DFT results

| Crystal | Space group | Functional | Result |
|---|---|---|---|
| Ga$_4$Mg$_2$O$_2$S$_5$Cl$_2$ | P$\bar{3}$m1 | r²SCAN+rVV10 | volume of the unit cell (Z = 2) 558.3 Å³ |
| ordered W$_{0.75}$Mo$_{0.25}$ | R$\bar{3}$m | HISS | volume of the unit cell (hexagonal axes) 187.5 Å³; number of atoms in the cell 12 |
| Pt2Au3 | R-3m | r²SCAN+rVV10 | volume of the unit cell (hexagonal axes) 245.3 Å³; number of formula units Z 3 |
| lead chloride phosphate | P6$_3$/m | DFT (PBE) | volume of the unit cell 667.0 Å³; number of atoms in the cell 42 |
| FeAsS | P21/c | PET-OMAD-S (machine-learned potential) | volume of the unit cell (12 atoms) 166.9 Å³; volume per atom 13.91 Å³ |
| Cs$_2$PoI$_6$ | Fm$\bar{3}$m | GAM | volume of the unit cell 1857 Å³; number of formula units Z 4 |
| NiSbTe | P2$_1$3 | DFT (r2SCAN) | volume of the unit cell 255.1 Å³; number of formula units Z 4; volume per atom 21.26 Å³ |
| L10 AuPd | P4/mmm | DFT (PBE) | volume of the unit cell 33.15 Å³; number of formula units Z 1 |
| CoMnSe$_3$ (cobalt manganese selenide) | R3c | DFT (r2SCAN) | volume of the unit cell (hexagonal axes) 559.8 Å³; number of formula units Z 6 |
| dicopper antimonide | P4/nmm | rVV10 | volume of the unit cell (6 atoms) 102.7 Å³ |
| rock-salt TiC | Fm-3m | WC | volume of the unit cell 79.60 Å³; number of atoms in the cell 8; volume per atom 9.950 Å³ |
| Al6IrNiPt2 | P3m1 | r²SCAN+rVV10 | volume of the unit cell (Z = 1) 152.2 Å³; volume per atom 15.22 Å³ |
| CuAu-ordered InGaP2 | P-4m2 | DFT (LDA) | volume of the unit cell 89.41 Å³; number of atoms in the cell 4 |
| ordered Mg$_{0.5}$Zn$_{0.5}$Bi$_2$O$_6$ | Pm | DFT (PBEsol) | volume of the unit cell (18 atoms) 240.2 Å³ |
| HfTa2C | Cmmm | SG4 | volume of the unit cell 125.7 Å³; number of formula units Z 2; volume per atom 15.71 Å³ |
| PbSi$_5$Ge$_6$ | P3m1 | DFT (PBEsol) | volume of the unit cell (Z = 1) 281.1 Å³ |
| Sn$_2$Co$_4$Fe$_3$Mn$_5$Si$_2$ | I$\bar{4}$2m | PET-OMat-S (machine-learned potential) | volume of the unit cell (Z = 2) 390.4 Å³; volume per atom 12.20 Å³ |
| Li$_2$C$_6$Te | P$\bar{3}$m1 | r²SCAN+rVV10 | volume of the unit cell 123.7 Å³; number of formula units Z 1 |
| CoSb2 | Pnnm | DFT (PBEsol) | volume of the unit cell 117.7 Å³; number of formula units Z 2 |
| FeCaO$_2$I | C2/m | r²SCAN+U | volume of the unit cell (20 atoms) 424.8 Å³ |
| intermetallic V$_5$Mo | C2/m | WC | volume of the unit cell 162.0 Å³; number of formula units Z 2; volume per atom 13.50 Å³ |
| CaMgCuS$_3$ (calcium magnesium copper sulfide) | P$\bar{6}$2m | DFT (PBEsol) | volume of the unit cell 245.5 Å³; number of formula units Z 2 |
| intermetallic RuCu$_2$Al$_4$ | Cmmm | HSEsol | volume of the unit cell 197.2 Å³; number of formula units Z 2 |
| Sc$_2$Ge$_2$Se$_2$S$_3$ | P3m1 | DFT (LDA) | volume of the unit cell (Z = 1) 183.9 Å³ |